| crystal | space group | theory | result |
|---|---|---|---|
| intermetallic LaAu₂ | P6/mmm, no. 191 | r²SCAN | plasma energy ħω_p 5.0 eV; Fermi-surface rms of the electron group velocity 0.58 ×10⁶ m/s; sum of the spin-up and spin-down DOS at the Fermi energy 0.70 per eV per atom; electron–phonon coupling constant λ 0.65; transport EPC parameter 0.69; energy below which phonons contribute 50% of the transport coupling constant λ_tr 5.6 meV |
| intermetallic Mg₂IrAg₂ | I4/mmm, no. 139 | r²SCAN | plasma energy ħω_p 6.2 eV; Fermi-surface rms of the electron group velocity 0.93 ×10⁶ m/s; sum of the spin-up and spin-down DOS at the Fermi energy 0.28 per eV per atom; electron–phonon coupling constant λ 0.21; transport EPC parameter 0.21; energy below which phonons contribute 50% of the transport coupling constant λ_tr 11 meV |
| barium tantalum sulfide (BaTaS₃) | P6₃/mmc, no. 194 | PBEsol+SOC | plasma energy ħω_p 2.5 eV; Fermi-surface rms of the electron group velocity 0.45 ×10⁶ m/s; sum of the spin-up and spin-down DOS at the Fermi energy 0.26 per eV per atom; electron–phonon coupling constant λ 0.49; transport EPC parameter 0.59; energy below which phonons contribute 50% of the transport coupling constant λ_tr 17 meV |
| Zr3P | P42/n | GGA-PBEsol | ω_p (E ∥ a) 1.7 eV; c-axis plasma frequency 1.7 eV |